Computed values

crystal  space group  case  theory  result
BaZnIn4  Cmcm  -  PET-OMAD-S (machine-learned potential)  bulk modulus B 41 GPa
monoclinic Li2PbSiSeS3  Cm  -  r2SCAN shifted to the HSE06 gap+SOC  calculated absorption onset relative to the band gap 0.10 eV; threshold energy for direct absorption of 10 per micrometer 2.55 eV; optical absorption coefficient for vertical transitions at a wavelength of 589 nm 3.8 per μm; theoretical maximum power conversion efficiency of a 0.5 μm thick solar cell from direct absorption 20.6 %
cubic Ba2TiSnO6  Fm-3m  -  DFT-LDA  heat of formation -3.0 eV/atom
orthorhombic Cs2KScSb2  Ibam  121Sb Mössbauer parameters  r2SCAN+rVV10  chemical isomer shift of antimony with respect to InSb 1.17 mm/s; nuclear quadrupole coupling constant of antimony -2.46 mm/s; main component V_zz of the EFG tensor at Sb 5.62 ×10²¹ V/m²; electric field gradient asymmetry η at the antimony nucleus 0.33
InGa7O12  P-1  Sn on In's site, in the growth that favours it most  r2SCAN with HSE06 band edges  E_f(q = +1, E_F = E_VBM) -3.12 eV; E_f(q = 0, E_F = E_VBM) 0.79 eV
monoclinic Ag5AsS5  C2/m  -  r2SCAN meta-GGA  average net Bader charge per Ag atom 0.48 e; average net Bader charge per As atom 0.89 e; average net Bader charge per S atom -0.65 e
orthorhombic ZrMoSi  Pnma  -  phonons alone in r2SCAN, at 300 K  electron MFP at room temperature (r²SCAN, incl. SOC correction if any) 6.0 nm; phonon contribution to the electrical resistivity at room temperature 40.19 micro-ohm cm
tetragonal Ta2RuAu  P4/nmm  -  r2SCAN meta-GGA  magnetic moment per atom 0.0 μ_B/atom
hexagonal ZrCu2Zn3  P6/mmm  -  r2SCAN meta-GGA  superconducting pairing gap 0.10 meV; λ_L 53 nm; coherence length ξ 840 nm; phonon-enhanced Sommerfeld coefficient 6.4 mJ/(K² mol of formula units); N(E_F) for both spins 0.30 per eV per atom; unscreened plasma energy ħω_pl 4.6 eV
(1 0 0) tetragonal YRh2Ga2 surface  P4/nmm  6.3 Å film  DFT (PBEsol)  electronic DOS in a window of about ±0.2 eV centered on the Fermi energy 0.469 states/eV per atom
Ba4Lu6O13  Iba2  -  r2SCAN meta-GGA  static ε_r 17
cubic Sr3LaAs3  P213  -  r2SCAN+rVV10  nearest-neighbour La–As distance 3.00 Å; nearest-neighbour Sr–As distance 3.09 Å
trigonal BaMgCdCl6  P-31c  -  r2SCAN+rVV10  average net Bader charge per Ba atom 1.65 e; average net Bader charge per Mg atom 1.74 e; average net Bader charge per Cd atom 1.24 e; average net Bader charge per Cl atom -0.77 e
monoclinic LiLuP2S6  C2/c  -  r2SCAN+rVV10 shifted to the HSE06 gap  long-wavelength index of refraction 2.26; optical dielectric constant 5.12; refractive index at 589 nm 2.35; birefringence Δn at long wavelengths 0.144; Δn(589 nm) 0.159; Abbe coefficient 19
Ta2Ti2GeSi  P4mm  -  HSE06 hybrid DFT  heat of formation -0.6 eV/atom
hexagonal Y6IrSn2  P-62m  -  r2SCAN meta-GGA  calculated fundamental gap including spin–orbit effects 0.00 eV